According to r²SCAN, tetragonal Ag5La2Y [I4/mmm, No. 139] has a formation energy of -0.20 eV atom⁻¹. At the r²SCAN level, cubic Fe4IrW [F-43m, No. 216] shows a plasma energy ħω_p of 3.40 eV, an rms Fermi velocity ⟨v_F²⟩^(1/2) of 2.96 ×10⁵ m/s, an electrical resistivity times electron MFP of 13.3 ×10⁻¹⁶ Ω m² and a spin polarisation of the current of 8 %.